r²SCAN run on rhombohedral CsTlCl2 (R-3m, No. 166) finished: r2SCAN gap without SOC = 3.88 eV
r²SCAN run on triclinic Cs2Th(SH)2S2 (P-1, No. 2) finished: r2SCAN gap without SOC = 3.04 eV
r²SCAN run on LiBaAgSiS4 (I-4) finished: r2SCAN gap without SOC = 2.38 eV
r²SCAN run on K4HBrCl2 (P2/m) finished: r2SCAN gap without SOC = 4.35 eV
r²SCAN run on orthorhombic Ag2AuSbS4 (Pmn21, No. 31) finished: r2SCAN gap without SOC = 0.85 eV
r²SCAN run on C32H36Br2N4 (P-1) finished: r2SCAN gap without SOC = 1.23 eV
r²SCAN run on rhombohedral Ba4CaH10 (R-3m, No. 166) finished: r2SCAN gap without SOC = 1.08 eV
r²SCAN run on monoclinic C11H14N2O7S (P21, No. 4) finished: r2SCAN gap without SOC = 4.00 eV
r²SCAN run on monoclinic C4H3BrClN3 (P21/c, No. 14) finished: r2SCAN gap without SOC = 3.33 eV
r²SCAN run on tetragonal Rb3GeF7 (P4/mbm, No. 127) finished: r2SCAN gap without SOC = 5.67 eV
r²SCAN run on minyulite (KAl2(PO4)2(OH)·4H2O) finished: r2SCAN gap without SOC = 5.75 eV
r²SCAN run on monoclinic AcGeF7 (P21/m, No. 11) finished: r2SCAN gap without SOC = 7.37 eV
r²SCAN run on monoclinic C13H13BrN2O5 (P21, No. 4) finished: r2SCAN gap without SOC = 2.30 eV
r²SCAN run on trigonal CsInSnCl6 (P312, No. 149) finished: r2SCAN gap without SOC = 3.16 eV
r²SCAN run on tetragonal Ag6SiO4(SO4) (I41/amd, No. 141) finished: r2SCAN gap without SOC = 0.09 eV
r²SCAN run on RbNaMgBr4 (P21/m) finished: r2SCAN gap without SOC = 4.77 eV